Computed values

| crystal | space group | theory | mean atomic volume [Å^3/atom] |
|---|---|---|---|
| tetragonal ThMnGe₃ | I4mm, #107 | DFT-r2SCAN | 19.3 |
| KMgP | P4/nmm | PET-OMAD-S (machine-learned potential) | 24.5 |